{"formula": "YSi₂TaO₈", "sg": "#82", "xc": "PBEsol", "unit cell volume (24 atoms) [Å³]": 236.9}
{"formula": "HfAl₄GeSb", "sg": "#38", "xc": "r²SCAN", "cell volume V [Å³]": 3248, "number of formula units Z": 22}
{"formula": "BaLuO₆Br", "sg": "#149", "xc": "MACE-MPA-0 (machine-learned potential)", "volume of the conventional unit cell (9 atoms) [Å³]": 145.0}
{"formula": "Tb-Co-In compound TbCoIn₅", "sg": "#123", "xc": "r²SCAN", "unit cell volume (Z = 1) [Å³]": 153.8}
{"formula": "SrYAgSTe₂", "sg": "#63", "xc": "r²SCAN", "conventional cell volume [Å³]": 673.4, "number of formula units Z": 4, "volume per atom [Å³]": 28.06}
{"formula": "SnTe₂ (tin telluride)", "sg": "#205", "xc": "PBEsol", "unit cell volume (Z = 4) [Å³]": 416.7, "volume per atom [Å³]": 34.73}
{"formula": "Sc₂SnO₂ (scandium tin oxide)", "sg": "#139", "xc": "r²SCAN", "volume of the conventional unit cell (Z = 2) [Å³]": 171.4}
{"formula": "InAlSb2", "sg": "P-4m2", "xc": "r2SCAN+rVV10", "unit-cell volume [Å³]": 127.0, "number of formula units Z": 1}
{"formula": "TiS (titanium sulfide)", "sg": "#187", "xc": "GFN1-xTB (tight binding)", "cell volume [Å³]": 31.33, "number of atoms in the cell": 2}
{"formula": "Sm-Ru-Ga compound Sm₂Ru₅Ga₉", "sg": "#139", "xc": "r²SCAN", "volume of the unit cell (32 atoms) [Å³]": 512.0}
{"formula": "BiSbS₃", "sg": "#62", "xc": "HSE06+D3", "cell volume V [Å³]": 465.8, "number of formula units Z": 4, "volume per atom [Å³]": 23.29}
{"formula": "α-Ti", "xc": "PET-OMat-S (machine-learned potential)", "cell volume [Å³]": 34.66, "number of atoms in the cell": 2, "volume per atom [Å³]": 17.33}